Computed values

formula	space group	case	method	remark	result
ordered Mg0.5Zn0.5S	R3m, No. 160	-	r²SCAN	without LO-TO splitting	top optical phonon 364 cm-1
Sr2BiScO6	P21/c, No. 14	vacancy on the Sr sublattice (VSr)	r2SCAN with HSE06 band edges	-	transition level above valence band (+2/+1) 0.67 eV; transition level below conduction band (+2/+1) 3.03 eV; transition level above valence band (-1/-2) 1.19 eV; transition level below conduction band (-1/-2) 2.51 eV
Hg2SnS2Te	I4/mmm, No. 139	-	r²SCAN	-	volume 25 Å³/atom
W2NbIr	Ama2	-	PBEsol	-	lowest optical phonon at the zone centre (negative if imaginary) 62.04 cm⁻¹
Sc3HfZr2Ni6	C2/m, No. 12	(001) biaxial strain, ε = +2%	PBEsol	-	lowest optical phonon at the zone centre (negative if imaginary) -26.87 cm⁻¹
Ce(SeO3)2	P21/c, No. 14	-	r²SCAN	-	nearest neighbours (Se–O) 1.68 Å; nearest neighbours (Ce–O) 2.26 Å
Zn4V2O9	P21	O vacancy, site 2a at 0.01 0.18 0.08, in the growth that favours it most	r2SCAN with HSE06 band edges	further charges may be stable	formation energy with Fermi level at valence band top (charge +2) -3.72 eV; formation energy with Fermi level at valence band top (charge +1) -1.16 eV; formation energy with Fermi level at valence band top (charge 0) 2.46 eV
Ba2Cu2Al	Immm, No. 71	-	r²SCAN	-	interband ε2 (0.5 eV) 47; interband ε2 (0.75 eV) 31; interband ε2 (1 eV) 30; interband ε2 (1.25 eV) 21; interband ε2 (1.5 eV) 19; interband ε2 (2 eV) 12
BeSnAsP	Cc, No. 9	(100) slab	r2SCAN+rVV10	may be polar	surface energy 1.1 J/m2
TlSmSe2	R-3m, No. 166	free holes	HSE06	-	Seebeck coefficient at 600 K (doping 1e+18 per cm³) 418 μV/K; Seebeck coefficient at 600 K (doping 1e+19 per cm³) 227 μV/K; Seebeck coefficient at 600 K (doping 1e+20 per cm³) 82 μV/K
Sr3Ta6Si4O26	P-62m, No. 189	free holes	r2SCAN+SOC	The holes are so heavy that they may hop rather than move in bands, which the calculation assumes	highest power factor over relaxation time (300 K) 7.3 ×10¹⁰ W/(m K² s); highest power factor over relaxation time (600 K) 6.4 ×10¹⁰ W/(m K² s); highest power factor over relaxation time (900 K) 7.2 ×10¹⁰ W/(m K² s)
Zn2MnTa2O8	C2/c, No. 15	-	r2SCAN+U	-	mean on site force constant (Zn) 161 N/m; mean on site force constant (Mn) 127 N/m; mean on site force constant (Ta) 547 N/m; mean on site force constant (O) 226 N/m